Compound	Symmetry	Theory	Peak n-type ZT at 900 K with the lattice thermal conductivity scaled from 300 K
Na6LaSb3	R-3m	derived from AMSET without the carriers' screening of phonons (r2SCAN's bands fitted to HSE06's, with spin-orbit coupling), and from the phonons' Boltzmann equation (r2SCAN)	1.02